Task: estimate the PBEsol+DMFT result for a freestanding sheet of VSiTe [P4/nmm, tetragonal] (2-layer slab).
Answer: electronic heat capacity coefficient 6.909 mJ/(mol K²)

Task: estimate the r2SCAN+rVV10 result for KTl₃Np₂Te₆ [C2/m, monoclinic].
Answer: atomization energy per atom 3.59 eV atom⁻¹, electronic DOS g(EF) 0.36 per eV per atom, band-structure Sommerfeld coefficient γ_band 10.2 mJ/(mol K²), calculated density 7.33 g/cm³ and E_form (SOC) -0.803 eV atom⁻¹

Q: What does r²SCAN give for HfRuB₄ [Cmmm, orthorhombic]?
A: The hull distance is 79 meV per atom, the atomization energy per atom is 6.85 eV atom⁻¹, the electronic DOS g(EF) is 0.23 per eV per atom, the band-structure Sommerfeld coefficient γ_band is 3.30 mJ/(mol K²), the calculated density is 9.52 g/cm³ and the E_form (SOC) is -0.609 eV atom⁻¹.

Q: What does PBEsol+DMFT at 600 K with a fixed double counting give for Ti₅Si₂C₃ [R3̄m, rhombohedral]?
A: The magnetic-ion contribution to the states at the poorer edge of the DMFT gap (0 if there is no gap or a wide band sets it) is 0.00 % and the electronic heat capacity coefficient by DMFT is 6.7 mJ/(mol K²).